According to r²SCAN, SrZnOS in Cmc2₁ (evaluated at temperature T = 300 K) has a phonon frequency below which 50% of the heat is carried of 58 1/cm and a phonon frequency below which 90% of the heat is carried of 130 1/cm. According to r2SCAN+rVV10 with HSE06 band edges, interstitial H in gamma-GaSe in R3m has a trap level Et − Ev (1+/1−) of 0.71 eV and a trap depth Ec − Et (1+/1−) of 1.13 eV. According to r2SCAN+rVV10 shifted to the HSE06 gap, P₄S₁₀ in P-1 has a direct-transition absorption onset at α = 1 × 10⁴ cm⁻¹ of 3.48 eV, a calculated energy difference ΔE (absorption onset minus band gap) of 0.13 eV, a direct-transition absorption onset at α = 10 × 10⁴ cm⁻¹ of 3.69 eV, a direct absorption coefficient at 589 nm of 0.00 per μm and an ideal PCE at 0.5 μm absorber thickness (direct transitions only) of 1.4 %. According to r²SCAN, Ag and Os on each other's sites in Zr5Os4Ag in P4/mmm (charge: 0) has a ΔE for site exchange of a nearby atom pair of 0.46 eV. According to r²SCAN, LuIn₃C₃ in P6₃/mmc has a lowest optical phonon frequency at Γ (imaginary shown as negative) of 41.51 1/cm. At the r2SCAN + spin-orbit coupling level, NiPd₆Zn in P4/mmm shows a net spin magnetization of 0.22 T. According to r2SCAN + spin-orbit coupling, CoPd₆Zn in P4/mmm has a magnetocrystalline anisotropy constant of 0.76 MJ/m³, a magnetic anisotropy energy (MAE) of 0.54 meV per magnetic atom, an anisotropy field Ba of 5.7 T, a dimensionless magnetic hardness (κ) of 2.91, a theoretical (BH)_max of 22 kJ/m³ and a net spin magnetization of 0.34 T. At the r2SCAN with HSE06 band edges level, a Si_Zn center in stannite-type Cu₂ZnSiS₄ (at the allowed chemical potentials that minimize its formation energy) shows a formation energy for EF in the middle of the band gap of 2.24 eV. According to HSE06 + spin-orbit coupling, positive charge carriers (holes) in Ba₃SnO₅ in I4/mcm has a Seebeck coefficient S at T = 900 K and doping concentration 1e+18 cm⁻³ of 820 uV/K, a Seebeck coefficient S at T = 900 K and doping concentration 1e+19 cm⁻³ of 622 uV/K, a Seebeck coefficient S at T = 900 K and doping concentration 1e+20 cm⁻³ of 423 uV/K and a Seebeck coefficient S at T = 900 K and doping concentration 1e+21 cm⁻³ of 221 uV/K. At the r²SCAN level, LaCuO3 in R-3c (-1.5% biaxial strain in the (10-10) plane) shows a mean density of states in a window of roughly ±0.2 eV centred on EF of 0.249 states/eV per atom, an E_strain of 4.352 meV atom⁻¹ and a mean in-plane stress (negative in compression) of -4.228 GPa. At the r2SCAN with HSE06 band edges level, the CuAl₂/Si (111) interface (remark: this method failed its lab check) shows an n-type SBH of 0.62 eV and a p-type SBH of 0.50 eV. According to r2SCAN+U, CaMg6NiO8 in P4/mmm has a vibrational free energy at 50 K of 68 meV atom⁻¹, a vibrational free energy at 100 K of 67 meV atom⁻¹, a vibrational free energy at 200 K of 61 meV atom⁻¹, a vibrational free energy at 298 K of 49 meV atom⁻¹, a vibrational free energy at 600 K of -27 meV atom⁻¹ and a vibrational free energy at 1000 K of -182 meV atom⁻¹. At the r2SCAN+rVV10 level, Ca₃TeS₂ in P-3m1 (evaluated at temperature T = 300 K) shows a lattice thermal conductivity along the a axis within a single 100 nm grain of 5.2 W/(m·K), a κL ∥ b (within one 100 nm grain) of 5.2 W/(m·K) and a c-axis lattice thermal conductivity of a single 100 nm grain of 3.1 W/(m·K). At the r²SCAN level, Pt₃Ge in C2/m shows an elastic shear modulus of 51 GPa and a tensile modulus of 143 GPa. At the r2SCAN+rVV10 with HSE06 band edges level, Fd-3m Ge (110) with an I-42d AgAlS₂ (101) overlayer shows a valence band offset Ev(film) − Ev(substrate) of -1.62 eV and a conduction band offset Ec(film) − Ec(substrate) of 0.90 eV. At the r2SCAN+rVV10 level, SbAs2P in Pm shows an unscreened intraband plasma energy of 1.50 eV, a minimum unscreened ħω_p over polarizations of 0.99 eV, an energy of the lowest plasmon mode of 17.97 eV, a percentage of solar radiation absorbed by an opaque slab of 52 %, a T_vis of a 10 nm film of 18 % and a width of the photon-energy range with hyperbolic dispersion of 0.00 eV. At the r²SCAN level, ScMnCu₄ in F-43m shows a Mn local moment of 4.21 μ_B and a Cu local moment of 0.06 μ_B. According to r²SCAN, the 119Sn nuclear gamma resonance (NGR) spectrum of Ba₅Sn₂ in C2/c has a tin isomer shift referenced to SnO₂ or CaSnO₃ of 1.95 mm/s, a quadrupole splitting ΔEQ of Sn of -0.49 mm/s, an EFG Vzz (Sn) of 5.79 ×10²¹ V/m² and a ηQ(Sn) of 0.37. According to r²SCAN, Sc₆Co₂Si in Immm has an electron count per formula unit in the interstitial region of 0.41. At the r2SCAN + spin-orbit coupling level, Ag2HgSnTe3S in Cm (remark: The undoped crystal's own electrons and holes change the coefficient by 10 μV/K or more up to 10¹⁸ per cm³ at 300 K, up to 10¹⁹ at 600 K and up to 10²⁰ at 900 K, and the second set's often at heavier doping and lower temperature too. Those values, of which some even have their sign reversed, hang on the gap, and on giving electrons and holes the same relaxation time. r2SCAN usually makes a gap too narrow. HSE06 gives these bands a gap of 0.43 eV) shows a σ/τ at zero doping and T = 300 K of 0.053 ×10¹⁸ per Ω m s, a σ/τ at zero doping and T = 600 K of 0.65 ×10¹⁸ per Ω m s and a σ/τ at zero doping and T = 900 K of 2.2 ×10¹⁸ per Ω m s. At the r2SCAN+U level, Li₄FePtO₆ in C2 shows an EFG Vzz (Fe) of 0.74 ×10²¹ V/m² and a ηQ(Fe) of 0.06. At the HSE level, Cs₄USe₄ in I-42m shows a calculated Eg (direct) of 2.96 eV. According to r2SCAN+rVV10, Ba₈AsN₂ in C2/m has a cohesive energy per atom of 3.35 eV per atom and a D_calc of 3.42 g/cm^3. At the r²SCAN level, Ti₄Ni₄In₂BiSb in I-4 (biaxially strained by -1.5% in the (001) plane, cell otherwise fixed) shows an E_strain of 7.919 meV atom⁻¹ and a mean in-plane stress (negative in compression) of -5.030 GPa. At the r2SCAN+rVV10 level, ZnS₂O₆F₂ in P-3 (evaluated at temperature T = 300 K) shows a percentage ratio of third-order to harmonic forces under classical thermal sampling of 13. At the r2SCAN + spin-orbit coupling level, positive charge carriers (holes) in SrYSi₄N₇ in P6₃mc shows a Seebeck coefficient S at T = 300 K and doping concentration 1e+18 cm⁻³ of 687 uV/K, a Seebeck coefficient S at T = 300 K and doping concentration 1e+19 cm⁻³ of 489 uV/K, a Seebeck coefficient S at T = 300 K and doping concentration 1e+20 cm⁻³ of 293 uV/K and a Seebeck coefficient S at T = 300 K and doping concentration 1e+21 cm⁻³ of 106 uV/K. At the DFT-LDA level, PbSi4 in Imm2 shows a mean density of states in a window of roughly ±0.2 eV centred on EF of 0.073 states/eV per atom. According to r²SCAN, Ca2RhZn3Ge4 in P-4m2 has a L* value of 77, a CIELAB red-green coordinate a* of 4, a yellowness (b*) of -2 and a CIE 1976 a,b chroma of 5. At the r²SCAN level, Sc₂AlN in P6₃/mmc shows a ΔEf of -1.2 eV per atom. According to r2SCAN+U, Na₂FeCl₄ in Pbam has a C44 of 18.5 GPa, a C55 of 11.2 GPa and a C66 of 16.1 GPa. At the r²SCAN level, Mn₄Pt₅ in I4/mmm shows a ΔEf of -0.6 eV per atom. At the r²SCAN level, RuAgP in P4/nmm shows a V/N of 16 Å³/atom.